BaPoO<sub>3</sub> (P4/mbm); HSE06; cell volume (Z = 2): 168.6 Å³